Crystal	Symmetry	Case	Method	Result
VSe (vanadium monoselenide)	P6₃/mmc	(101̄2) slab, terminated by Se over 2 V	DFT-r2SCAN	moment within spheres of topmost atoms (V) 2.37 μB
B2 RuV	Pm3̄m	(110) slab, terminated by RuV over RuV	DFT-r2SCAN	moment within spheres of topmost atoms (V) 1.53 μB
FeCoB	Fmmm	(111) surface, ending in Fe over B	DFT-r2SCAN	moment within spheres of topmost atoms (Fe) 2.87 μB; moment within spheres of topmost atoms (Co) 1.66 μB
Co₅Ni₂	C2/m	(100) slab, terminated by half a layer of Co over Ni, Co and Co	DFT-r2SCAN	moment within spheres of topmost atoms (Co) 2.09 μB; moment within spheres of topmost atoms (Ni) 0.85 μB
CoK₆Se₄	P6₃mc	(101̄0) slab, terminated by K over 2 K	r2SCAN+rVV10	moment within spheres of topmost atoms (Co) 2.43 μB
FeP3O9	Cc	(010) surface, ending in FeO over O	r2SCAN+U	moment within spheres of topmost atoms (Fe) 3.52 μB
delafossite cuprous ferrite	-	(011̄2) slab, terminated by O over CuFe	r2SCAN+U	moment within spheres of topmost atoms (Fe) 3.83 μB
Al₂FeMn	Pmmm	(110) slab, terminated by Al2FeMn over Al2FeMn	DFT-r2SCAN	moment within spheres of topmost atoms (Mn) 3.72 μB; moment within spheres of topmost atoms (Fe) 2.47 μB